Simulation summary

When Sr2ScAlS5 in Cmc21 is calculated with r²SCAN, the peak center of the strongest Raman line is 330 cm-1, the area percentage of the strongest Raman peak is 17, the scattering efficiency of the strongest Raman line is 170 ×10⁻⁹ per cm per sr, the Raman efficiency summed over all modes is 1000 ×10⁻⁹ per cm per sr and the average electronic contribution to the dielectric constant is 5.09.